| Formula | Space group | System | Functional | Remark | Result | measured |
|---|---|---|---|---|---|---|
| Ag₂O₇P₂ | C2/c, no. 15 | - | DFT (r2SCAN) | - | vibrational free energy (50 K) 84 meV/atom; vibrational free energy (100 K) 82 meV/atom; vibrational free energy (200 K) 71 meV/atom; vibrational free energy (298 K) 54 meV/atom; vibrational free energy (600 K) -31 meV/atom; vibrational free energy (1000 K) -196 meV/atom | - |
| Al₂Pd₅U | I4/mmm, no. 139 | - | DFT (r2SCAN) | - | volume 16 Å³/atom | - |
| glassy S₂₄Sb₄₇Te₂₉ | - | - | r2SCAN+rVV10 | a learned potential made the glass | density 5.337 g/cm³; Young's modulus 22.722 GPa; mean coordination 2.613; mean bond length 2.744 Å; formation energy -0.061 eV/atom | - |
| AlCrIn₂O₆ | R3, no. 146 | - | r2SCAN+U and HSE06 | - | electronic permittivity 4.17; ionic permittivity 8.33; refractive index 2.04; birefringence 0.062; reflectance below the gap 0.117; electronic polarisability 13.0 Å³ per formula unit | - |
| C₁₅H₁₃NO₅ | P1, no. 1 | - | r2SCAN+rVV10 | - | mean electron mass 21.00 m_e | - |
| AgYZr | Cmcm, no. 63 | - | DFT (r2SCAN) | - | resistivity times mean free path along worst axis 33.0 ×10⁻¹⁶ Ω m² | - |
| Pb5O4(SO4) | P21/c | - | DFT (r2SCAN) | - | gap slope with pressure -33.0 meV/GPa; computed gap slope with log volume 0.90 eV; computed least direct gap slope with log volume 1.15 eV; hydrostatic bulk modulus 27.3 GPa | - |
| HfSe₂ | R-3m, no. 166 | - | r2SCAN+rVV10 shifted to the HSE06 gap | - | computed onset above band gap 1.20 eV; onset of direct absorption at 10 per μm 2.38 eV; direct absorption at 589 nm 0.00 per μm; efficiency of an ideal solar cell 0.5 μm thick by direct absorption 6.5 % | - |
| Cu₂SiTe₃ | Cc, no. 9 | (100) surface | r2SCAN+rVV10 | may be polar | surface energy 0.5 J/m2 | - |
| marcasite-type RuTe₂ | Pnnm, no. 58 | - | HSE06 with spin–orbit coupling | - | undoped conductivity over relaxation time (a, 600 K) 0.00056 ×10¹⁸ per Ω m s; undoped conductivity over relaxation time (a, 900 K) 0.027 ×10¹⁸ per Ω m s; undoped conductivity over relaxation time (b, 600 K) 0.00037 ×10¹⁸ per Ω m s; undoped conductivity over relaxation time (b, 900 K) 0.019 ×10¹⁸ per Ω m s; undoped conductivity over relaxation time (c, 600 K) 0.00049 ×10¹⁸ per Ω m s; undoped conductivity over relaxation time (c, 900 K) 0.024 ×10¹⁸ per Ω m s | - |
| In₀.₀₆₂₅Al₀.₉₃₇₅As₀.₇₅Sb₀.₂₅–In₀.₄₃₇₅Al₀.₅₆₂₅As₀.₈₇₅Sb₀.₁₂₅ heterointerface, (001) orientation, at the in-plane lattice constant of InP | - | - | HSE06 with spin–orbit coupling | - | electron barrier from the first layer into the second -0.188 eV; hole barrier from the first layer into the second -0.0291 eV; computed first layer's gap 1.54 eV; computed second layer's gap 1.33 eV | - |
| BaI₂O₆ | C2/c, no. 15 | hole carriers | r2SCAN with spin–orbit coupling | - | highest power factor over relaxation time (300 K) 13 ×10¹⁰ W/(m K² s); highest power factor over relaxation time (600 K) 23 ×10¹⁰ W/(m K² s); highest power factor over relaxation time (900 K) 24 ×10¹⁰ W/(m K² s) | - |
| glassy ZnO-GeO₂-WO₃-In₂O₃ (31.2 mol% GeO₂, 20.8 mol% WO₃ and 4.2 mol% In₂O₃, balance ZnO) | - | - | r2SCAN+rVV10 | a learned potential made the glass; this method failed its lab check; its conductivities tend to be low | Allen-Feldman thermal conductivity at 300 K 0.603 W/(m K); thermal diffusivity at 300 K 0.261 mm²/s | - |
| AlFe₃Ni₄ | I4/mmm, no. 139 | - | DFT (r2SCAN) | - | interband ε2 (3 eV) 13; interband ε2 (5 eV) 5.9 | - |
| Zr7NbC8 | Fm-3m | - | DFT (r2SCAN) | - | net moment 0.0 μB/atom | - |
| AuGaO₅Pd₂ | P-1, no. 2 | - | DFT (r2SCAN) | - | computed least direct gap 0.69 eV | - |
| Ba₈InSn₂ | C2/m, no. 12 | - | DFT (r2SCAN) | - | largest spin moment within a sphere 0.26 μB | - |
| La3Ru3Al | Cmcm | - | DFT (r2SCAN) | - | permittivity at 633 nm (ε1) 2.3; permittivity at 633 nm (ε2) 28 | - |
| laurionite (ClHOPb) | - | - | DFT (r2SCAN) | - | quadrupole coupling size (Cl) 4.56 MHz; highest NQR line (Cl) 2.35 MHz | - |
| Ti₁₋ₓReₓ (x = 0.5) | P6₃/mmc, no. 194 | substitutionally disordered alloy | DFT (r2SCAN) | The cell didn't keep the structure that is given, since the atoms of one kind of site moved 0.41 Å together, its atoms lie 0.37 Å (rms) from their sites and it was strained by 11%, so its values are those of a distorted form | mixing energy -342.2 meV/atom; interaction parameter -1.369 eV per shared site; density 12.75 g/cm³; volume above Vegard's law -2.6 % | - |
| GeMo₃Si₅ | I4mm, no. 107 | (110) in-plane biaxial strain of -1% | optPBE-vdW | - | computed band gap 0.0 eV | - |
| C20H10N2 | P-1 | at 6 GPa | SCC-DFTB+LJ (tight binding) | doubtful | hole mass (harmonic mean over directions) 4.017 m_e | - |
| Ba₃Bi₃Ca₂ | P6₃/mcm, no. 193 | - | r2SCAN+rVV10 | - | elastic constant (C11) 64.7 GPa; elastic constant (C12) 27.1 GPa; elastic constant (C13) 8.5 GPa; elastic constant (C33) 53.7 GPa; elastic constant (C44) 14.3 GPa | - |
| CrMnNb₂ | Fm-3m, no. 225 | - | SevenNet-l3i5 (machine-learned potential) | - | energy of formation 0.0 eV/atom | - |
| Cl₆Cs₂Cu₂Na | C2/m, no. 12 | - | hybrid DFT (HSE06) | - | computed least direct gap 0.43 eV | - |
| As₄CdGeIn₂ | I-42m, no. 121 | at T = 600 K | r2SCAN+rVV10 | - | lattice thermal conductivity within one 100 nm grain (a) 2.2 W/(m K); lattice thermal conductivity within one 100 nm grain (b) 2.2 W/(m K); lattice thermal conductivity within one 100 nm grain (c) 2.0 W/(m K) | - |
| Ge | - | C(Ge)-Ga(Ge) pair | DFT (r2SCAN) | - | binding energy (positive if they attract) (C_Ge(0) + Ga_Ge(-1) → C_Ge–Ga_Ge(-1)) 0.31 eV | - |
| InₓAl₁₋ₓP (x = 0.4375)–InₓAl₁₋ₓAs (x = 0.125) heterointerface, (001) orientation, at the in-plane lattice constant of AlAs | - | - | HSE06 with spin–orbit coupling | - | hole barrier from the first layer into the second -0.370 eV; computed first layer's gap 2.153 eV; computed second layer's gap 1.890 eV | - |
| As₂BeTh | P2₁/c, no. 14 | - | DFT (r2SCAN) | - | volume 22 Å³/atom | - |
| Au₂CdTe₂ | P2₁/m, no. 11 | - | PET-OMat-S (machine-learned potential) | - | volume 25 Å³/atom | - |
| cubic AgIn₅S₈ | - | - | DFT (r2SCAN) | - | gap slope with pressure 54.6 meV/GPa; computed gap slope with log volume -3.97 eV; computed least direct gap slope with log volume -4.26 eV; hydrostatic bulk modulus 72.7 GPa | AgIn5S8 (spinel, Fd-3m): pressure slope of the gap 47 meV/GPa (298 K, indirect gap, optical absorption) |
| HfMoRhZr | P4mm, no. 99 | - | DFT (r2SCAN) | - | quadrupole coupling size (Zr) 0.276 MHz; highest NQR line (Zr) 0.083 MHz; field gradient Vzz (Mo) 8.96 ×10²¹ V/m²; field gradient's asymmetry (Mo) 0.00; quadrupole coupling size (Mo) 4.77 MHz; highest NQR line (Mo) 1.43 MHz | - |